Calculated properties

compound, symmetry, method, conventional cell volume (16 atoms) [Å³], volume per atom [Å³]
NaMgHgSb, F-43m, r2SCAN+rVV10, 377.7, 23.60